Computed values

Calculations on NaHSO4 [P21/c] with r²SCAN yield an rms atomic displacement of sodium per Cartesian direction at 298 K of 0.137 angstrom, an rms atomic displacement of hydrogen per Cartesian direction at 298 K of 0.175 angstrom, an rms atomic displacement of sulfur per Cartesian direction at 298 K of 0.111 angstrom and an rms atomic displacement of oxygen per Cartesian direction at 298 K of 0.141 angstrom.
Calculations on Bi2FeAlO6 [R3, #146] with r²SCAN+U yield an rms atomic displacement of bismuth per Cartesian direction at 298 K of 0.083 angstrom, an rms atomic displacement of iron per Cartesian direction at 298 K of 0.073 angstrom, an rms atomic displacement of aluminum per Cartesian direction at 298 K of 0.069 angstrom and an rms atomic displacement of oxygen per Cartesian direction at 298 K of 0.085 angstrom.
Calculations on Fe3Co3Si2 [R3m, #160] with r²SCAN yield an rms atomic displacement of iron per Cartesian direction at 298 K of 0.056 angstrom, an rms atomic displacement of cobalt per Cartesian direction at 298 K of 0.057 angstrom and an rms atomic displacement of silicon per Cartesian direction at 298 K of 0.062 angstrom.
With r²SCAN, we obtain for CaCu5-type YFe5 [P6/mmm, #191] an rms atomic displacement of yttrium per Cartesian direction at 298 K of 0.078 angstrom and an rms atomic displacement of iron per Cartesian direction at 298 K of 0.080 angstrom.
Calculations on La3Ge6N11 [P4bm] with r²SCAN yield an rms atomic displacement of lanthanum per Cartesian direction at 298 K of 0.075 angstrom, an rms atomic displacement of germanium per Cartesian direction at 298 K of 0.059 angstrom and an rms atomic displacement of nitrogen per Cartesian direction at 298 K of 0.086 angstrom.
Calculations on Y2Se2S [Immm, #71] with r²SCAN+rVV10 yield an rms atomic displacement of yttrium per Cartesian direction at 298 K of 0.090 angstrom, an rms atomic displacement of selenium per Cartesian direction at 298 K of 0.092 angstrom and an rms atomic displacement of sulfur per Cartesian direction at 298 K of 0.110 angstrom.
Calculations on Na2Mg2FeH8 [Pbam] with r²SCAN yield an rms atomic displacement of sodium per Cartesian direction at 298 K of 0.132 angstrom, an rms atomic displacement of magnesium per Cartesian direction at 298 K of 0.095 angstrom, an rms atomic displacement of iron per Cartesian direction at 298 K of 0.078 angstrom and an rms atomic displacement of hydrogen per Cartesian direction at 298 K of 0.163 angstrom.
Calculations on B19 WIr [Pmma] with r²SCAN yield an rms atomic displacement of tungsten per Cartesian direction at 298 K of 0.049 angstrom and an rms atomic displacement of iridium per Cartesian direction at 298 K of 0.047 angstrom.
Calculations on Cu3TaTe2Se2 [Cmm2, #35] with r²SCAN+rVV10 yield an rms atomic displacement of copper per Cartesian direction at 298 K of 0.117 angstrom, an rms atomic displacement of tantalum per Cartesian direction at 298 K of 0.082 angstrom, an rms atomic displacement of tellurium per Cartesian direction at 298 K of 0.101 angstrom and an rms atomic displacement of selenium per Cartesian direction at 298 K of 0.101 angstrom.
With r²SCAN+U, we obtain for Li2Fe3SnO8 [Cc, #9] an rms atomic displacement of lithium per Cartesian direction at 298 K of 0.102 angstrom, an rms atomic displacement of iron per Cartesian direction at 298 K of 0.069 angstrom, an rms atomic displacement of tin per Cartesian direction at 298 K of 0.060 angstrom and an rms atomic displacement of oxygen per Cartesian direction at 298 K of 0.075 angstrom.
With r²SCAN+rVV10, we obtain for Sr2Bi2O2Te3 [C2/m, #12] an rms atomic displacement of strontium per Cartesian direction at 298 K of 0.108 angstrom, an rms atomic displacement of bismuth per Cartesian direction at 298 K of 0.105 angstrom, an rms atomic displacement of oxygen per Cartesian direction at 298 K of 0.106 angstrom and an rms atomic displacement of tellurium per Cartesian direction at 298 K of 0.118 angstrom.
Calculations on ZnTiF6 [R-3, #148] with r²SCAN yield an rms atomic displacement of zinc per Cartesian direction at 298 K of 0.093 angstrom, an rms atomic displacement of titanium per Cartesian direction at 298 K of 0.084 angstrom and an rms atomic displacement of fluorine per Cartesian direction at 298 K of 0.122 angstrom.